First-principles data

With PBEsol+U, we obtain for Sr2TiMnO6 (space group Fm-3m) (remark: not the ground state) a unit cell volume (Z = 4) of 455.8 Å³.